ErB2C2 in P4/mbm, tetragonal was studied in r2SCAN, where its rms displacement at 298 K (Er, c) equals 0.062 Å, its rms displacement at 298 K (Er, perpendicular to c) equals 0.062 Å, its rms displacement at 298 K (B, c) equals 0.081 Å, its rms displacement at 298 K (B, perpendicular to c) equals 0.055 Å, its rms displacement at 298 K (C, c) equals 0.081 Å and its rms displacement at 298 K (C, perpendicular to c) equals 0.054 Å. Within r2SCAN, Er substituting for Cd in CdO in Fm-3m (1 in 16) is found to have a density of states within about 0.4 eV of the Fermi level of 0.158 states/eV per atom, a spin polarisation near the Fermi level of -79.30 %, a net spin moment of the cell of 2.877 μB and a largest spin moment on one atom of 2.827 μB. K2InTiBr6 in P-1, triclinic was studied in r²SCAN+U+rVV10, where its electron effective mass equals 9.60 m_e. Within SevenNet-0 (machine-learned potential), Ru3Al2Si in P4/mmm, tetragonal is found to have a volume of 13.2 Å³/atom.